Computed values

Crystal & Space group & Case & Theory & Result \\
\hline
In2Sn2Bi3 & Cmmm, #65 & Sn-119 Moessbauer spectrometry & r2SCAN+rVV10 & isomer shift against CaSnO3 or SnO2 (Sn) 2.70 mm/s; quadrupole splitting (Sn) 0.26 mm/s; field gradient Vzz (Sn) -3.14 ×10²¹ V/m²; field gradient's asymmetry (Sn) 0.29 \\
FeSn2F11 & Ibam & 119Sn Mössbauer spectrum & r2SCAN & isomer shift against CaSnO3 or SnO2 (Sn) -0.44 mm/s; quadrupole splitting (Sn) -0.36 mm/s; field gradient Vzz (Sn) 4.30 ×10²¹ V/m²; field gradient's asymmetry (Sn) 0.11 \\
Ti2Sn & Cmcm, #63 & Sn-119 Moessbauer spectrometry & r2SCAN & isomer shift against CaSnO3 or SnO2 (Sn) 1.65 mm/s; quadrupole splitting (Sn) 0.36 mm/s; field gradient Vzz (Sn) -3.86 ×10²¹ V/m²; field gradient's asymmetry (Sn) 0.90 \\
Mg3RhIr2Sn3 & P-62m, #189 & Sn-119 Moessbauer spectrometry & r2SCAN & isomer shift against CaSnO3 or SnO2 (Sn) 1.71 mm/s; quadrupole splitting (Sn) -1.09 mm/s; field gradient Vzz (Sn) 12.9 ×10²¹ V/m²; field gradient's asymmetry (Sn) 0.32 \\
Sr5Ga2Sn & I4/mcm, #140 & Sn-119 Moessbauer spectrometry & r2SCAN & isomer shift against CaSnO3 or SnO2 (Sn) 1.87 mm/s; quadrupole splitting (Sn) -0.03 mm/s; field gradient Vzz (Sn) 0.33 ×10²¹ V/m²; field gradient's asymmetry (Sn) 0.00 \\
K2CdSnCl6 & R3, #146 & Sn-119 Moessbauer spectrometry & r2SCAN+rVV10 & isomer shift against CaSnO3 or SnO2 (Sn) 4.33 mm/s; quadrupole splitting (Sn) -0.10 mm/s; field gradient Vzz (Sn) 1.24 ×10²¹ V/m²; field gradient's asymmetry (Sn) 0.00 \\
Mg2Ni3Sn & R-3m, #166 & Sn-119 Moessbauer spectrometry & r2SCAN & isomer shift against CaSnO3 or SnO2 (Sn) 1.57 mm/s; quadrupole splitting (Sn) 1.37 mm/s; field gradient Vzz (Sn) -16.5 ×10²¹ V/m²; field gradient's asymmetry (Sn) 0.00 \\
LiRhZnSn & F-43m, #216 & Sn-119 Moessbauer spectrometry & r2SCAN & isomer shift against CaSnO3 or SnO2 (Sn) 1.56 mm/s; quadrupole splitting (Sn) 0.00 mm/s \\
K2SnTe2S & C2/m, #12 & Sn-119 Moessbauer spectrometry & r2SCAN+rVV10 & isomer shift against CaSnO3 or SnO2 (Sn) 1.63 mm/s; quadrupole splitting (Sn) 1.05 mm/s; field gradient Vzz (Sn) -11.3 ×10²¹ V/m²; field gradient's asymmetry (Sn) 0.86 \\
full-Heusler Co2HfSn & - & Sn-119 Moessbauer spectrometry & r2SCAN & isomer shift against CaSnO3 or SnO2 (Sn) 1.15 mm/s; quadrupole splitting (Sn) 0.00 mm/s \\
Cu6AlSn & P-6m2, #187 & Sn-119 Moessbauer spectrometry & r2SCAN & isomer shift against CaSnO3 or SnO2 (Sn) 1.47 mm/s; quadrupole splitting (Sn) 0.06 mm/s \\
BiSnBS4 & P2_1, #4 & Sn-119 Moessbauer spectrometry & r2SCAN+rVV10 & isomer shift against CaSnO3 or SnO2 (Sn) 3.53 mm/s; quadrupole splitting (Sn) 0.97 mm/s; field gradient Vzz (Sn) -11.7 ×10²¹ V/m²; field gradient's asymmetry (Sn) 0.22 \\
Ta5Ga2Sn & Fmmm, #69 & Sn-119 Moessbauer spectrometry & r2SCAN & isomer shift against CaSnO3 or SnO2 (Sn) 1.45 mm/s; quadrupole splitting (Sn) -0.84 mm/s; field gradient Vzz (Sn) 10.1 ×10²¹ V/m²; field gradient's asymmetry (Sn) 0.20 \\
eta-AuSn4 & Ccce & 119Sn Mössbauer spectrum & r2SCAN & isomer shift against CaSnO3 or SnO2 (Sn) 2.65 mm/s; quadrupole splitting (Sn) -0.37 mm/s; field gradient Vzz (Sn) 4.01 ×10²¹ V/m²; field gradient's asymmetry (Sn) 0.80 \\
SrIn2Sn2 & P-3m1 & 119Sn Mössbauer spectrum & r2SCAN & isomer shift against CaSnO3 or SnO2 (Sn) 2.05 mm/s; quadrupole splitting (Sn) 0.23 mm/s; field gradient Vzz (Sn) -2.79 ×10²¹ V/m²; field gradient's asymmetry (Sn) 0.00 \\
LaScSn & I4/mmm, #139 & Sn-119 Moessbauer spectrometry & r2SCAN & isomer shift against CaSnO3 or SnO2 (Sn) 1.78 mm/s; quadrupole splitting (Sn) 0.05 mm/s; field gradient Vzz (Sn) -0.60 ×10²¹ V/m²; field gradient's asymmetry (Sn) 0.00 \\
C21H21ClSn & R3, #146 & Sn-119 Moessbauer spectrometry & r2SCAN+rVV10 & isomer shift against CaSnO3 or SnO2 (Sn) 1.65 mm/s; quadrupole splitting (Sn) -3.27 mm/s; field gradient Vzz (Sn) 39.5 ×10²¹ V/m²; field gradient's asymmetry (Sn) 0.00 \\
K2Sn2S3 & I213 & 119Sn Mössbauer spectrum & r2SCAN+rVV10 & isomer shift against CaSnO3 or SnO2 (Sn) 3.00 mm/s; quadrupole splitting (Sn) 0.97 mm/s; field gradient Vzz (Sn) -11.7 ×10²¹ V/m²; field gradient's asymmetry (Sn) 0.00 \\
Sr3Sn2As4 & C2/c, #15 & Sn-119 Moessbauer spectrometry & r2SCAN+rVV10 & isomer shift against CaSnO3 or SnO2 (Sn) 1.85 mm/s; quadrupole splitting (Sn) 0.98 mm/s; field gradient Vzz (Sn) -11.4 ×10²¹ V/m²; field gradient's asymmetry (Sn) 0.47 \\
La2SnO5 & Pbam & 119Sn Mössbauer spectrum & r2SCAN & isomer shift against CaSnO3 or SnO2 (Sn) 0.31 mm/s; quadrupole splitting (Sn) -0.95 mm/s; field gradient Vzz (Sn) 11.4 ×10²¹ V/m²; field gradient's asymmetry (Sn) 0.28 \\
Pd4PtSn & Cmmm & 119Sn Mössbauer spectrum & r2SCAN & isomer shift against CaSnO3 or SnO2 (Sn) 1.43 mm/s; quadrupole splitting (Sn) 0.28 mm/s; field gradient Vzz (Sn) -3.36 ×10²¹ V/m²; field gradient's asymmetry (Sn) 0.18 \\
CeCoSnH2 & P6_3/mmc, #194 & Sn-119 Moessbauer spectrometry & r2SCAN & isomer shift against CaSnO3 or SnO2 (Sn) 1.88 mm/s; quadrupole splitting (Sn) -2.03 mm/s; field gradient Vzz (Sn) 24.5 ×10²¹ V/m²; field gradient's asymmetry (Sn) 0.01 \\
Ni3SnSe4 & C2 & 119Sn Mössbauer spectrum & r2SCAN & isomer shift against CaSnO3 or SnO2 (Sn) 2.33 mm/s; quadrupole splitting (Sn) -0.07 mm/s; field gradient Vzz (Sn) 0.80 ×10²¹ V/m²; field gradient's asymmetry (Sn) 0.72 \\
Sr3Rh3Sn & Cmcm, #63 & Sn-119 Moessbauer spectrometry & r2SCAN & isomer shift against CaSnO3 or SnO2 (Sn) 1.76 mm/s; quadrupole splitting (Sn) -1.51 mm/s; field gradient Vzz (Sn) 17.8 ×10²¹ V/m²; field gradient's asymmetry (Sn) 0.41 \\
Sr6In5Sn & Cmmm, #65 & Sn-119 Moessbauer spectrometry & r2SCAN & isomer shift against CaSnO3 or SnO2 (Sn) 2.14 mm/s; quadrupole splitting (Sn) -0.42 mm/s; field gradient Vzz (Sn) 5.11 ×10²¹ V/m²; field gradient's asymmetry (Sn) 0.01 \\
HfFeIrSn & F-43m, #216 & Sn-119 Moessbauer spectrometry & r2SCAN & isomer shift against CaSnO3 or SnO2 (Sn) 1.13 mm/s; quadrupole splitting (Sn) -0.07 mm/s; field gradient Vzz (Sn) 0.82 ×10²¹ V/m²; field gradient's asymmetry (Sn) 0.00 \\
MgIn2Sn & P4/mmm & 119Sn Mössbauer spectrum & r2SCAN & isomer shift against CaSnO3 or SnO2 (Sn) 2.62 mm/s; quadrupole splitting (Sn) -0.97 mm/s; field gradient Vzz (Sn) 11.7 ×10²¹ V/m²; field gradient's asymmetry (Sn) 0.00 \\
Nb6GaSn & Amm2, #38 & Sn-119 Moessbauer spectrometry & r2SCAN & isomer shift against CaSnO3 or SnO2 (Sn) 1.46 mm/s; quadrupole splitting (Sn) 0.09 mm/s; field gradient Vzz (Sn) -0.99 ×10²¹ V/m²; field gradient's asymmetry (Sn) 0.56 \\
Rb2PbSnBr6 & P21/c & 119Sn Mössbauer spectrum & r2SCAN+rVV10 & isomer shift against CaSnO3 or SnO2 (Sn) 4.16 mm/s; quadrupole splitting (Sn) -0.11 mm/s; field gradient Vzz (Sn) 1.28 ×10²¹ V/m²; field gradient's asymmetry (Sn) 0.33 \\
tin(II) chloride fluoride & Pnma, #62 & Sn-119 Moessbauer spectrometry & r2SCAN+rVV10 & isomer shift against CaSnO3 or SnO2 (Sn) 3.84 mm/s; quadrupole splitting (Sn) 1.62 mm/s; field gradient Vzz (Sn) -19.3 ×10²¹ V/m²; field gradient's asymmetry (Sn) 0.26 \\
CaCu3Sn4O12 & Im-3 & 119Sn Mössbauer spectrum & r2SCAN & isomer shift against CaSnO3 or SnO2 (Sn) 0.06 mm/s; quadrupole splitting (Sn) 0.09 mm/s; field gradient Vzz (Sn) -1.14 ×10²¹ V/m²; field gradient's asymmetry (Sn) 0.00 \\
PuCoSn & P-62m, #189 & Sn-119 Moessbauer spectrometry & r2SCAN & isomer shift against CaSnO3 or SnO2 (Sn) 1.72 mm/s; quadrupole splitting (Sn) -0.55 mm/s; field gradient Vzz (Sn) 6.35 ×10²¹ V/m²; field gradient's asymmetry (Sn) 0.51 \\